DFT results

| Formula | Symmetry | System | Method | Result |
|---|---|---|---|---|
| LaYbH2O4 | #6 | - | RS-DDH | optical absorption threshold at 10 per micron 7.166 eV; optical reflectance for 589 nm light 8.361 %; n(589 nm) 1.813; Im(ñ) at 589 nm 0.000; n(193 nm) 2.122; Im(ñ) at 193 nm 0.007 |
| Y2ScAlO6 | R-3 | - | QSGW | optical absorption threshold at 10 per micron 8.256 eV; optical reflectance for 589 nm light 9.419 %; n(589 nm) 1.886; Im(ñ) at 589 nm 0.000; n(193 nm) 2.141; Im(ñ) at 193 nm 0.000 |
| magnesium telluride | #136 | uniaxially strained by +1% along [100], zero transverse strain | hybrid DFT (HSE06) | optical absorption threshold at 10 per micron 4.180 eV; optical reflectance for 589 nm light 15.64 %; n(589 nm) 2.308; Im(ñ) at 589 nm 0.000; n(193 nm) 2.163; Im(ñ) at 193 nm 2.130 |
| silver tetracyanoborate | #215 | - | evGW0@PBEsol | optical absorption threshold at 10 per micron 8.163 eV; optical reflectance for 589 nm light 4.021 %; n(589 nm) 1.502; Im(ñ) at 589 nm 0.000; n(193 nm) 1.660; Im(ñ) at 193 nm 0.000 |
| ScInSe2O8 | #164 | - | DD-RSH-CAM | optical absorption threshold at 10 per micron 6.175 eV; optical reflectance for 589 nm light 6.726 %; n(589 nm) 1.700; Im(ñ) at 589 nm 0.000; n(193 nm) 2.015; Im(ñ) at 193 nm 0.141 |
| HfSi3C4 | #38 | Amm2 ordered phase | DFT (r2SCAN) | optical absorption threshold at 10 per micron 2.995 eV; optical reflectance for 589 nm light 28.66 %; n(589 nm) 3.304; Im(ñ) at 589 nm 0.026; n(193 nm) 2.774; Im(ñ) at 193 nm 2.020 |
| Sr2CoTaO6 | #225 | - | DFT (r2SCAN) | optical absorption threshold at 10 per micron 3.119 eV; n(589 nm) 2.621; Im(ñ) at 589 nm 0.078; n(193 nm) 1.475 |
| Sn3HfS3Se5 | P3m1 | +2% biaxial strain in the (0001) plane, other dimensions held | HLE17 | optical absorption threshold at 10 per micron 1.933 eV; optical reflectance for 589 nm light 32.17 %; n(589 nm) 3.485; Im(ñ) at 589 nm 0.659; n(193 nm) 1.972; Im(ñ) at 193 nm 2.077 |
| CBrN | #107 | pressure: 2 GPa | r2SCAN+D3(BJ) | optical absorption threshold at 10 per micron 6.097 eV; optical reflectance for 589 nm light 8.312 %; n(589 nm) 1.810; Im(ñ) at 589 nm 0.000; n(193 nm) 3.383; Im(ñ) at 193 nm 1.132 |